Formula & Symmetry & Method & Lowest optical phonon at the zone centre (negative if imaginary) [cm⁻¹] \\
\hline
RuNiGe2 & #123 & MACE-MPA-0 (machine-learned potential) & 68.91 \\